DFT results

compound, space group, case, functional, median speed (heat carriers along the worst direction) [km/s], median lifetime (heat carriers along the worst direction) [ps]
CaGa2S4, Cccm, at 300 K, DFT-r2SCAN, 1.9, 7.7